Computed values

At the DFT (r2SCAN) level, Hg8Sb3O4F15 (P1, No. 1) shows a cell volume V of 603.0 Å³ and a number of formula units Z of 1.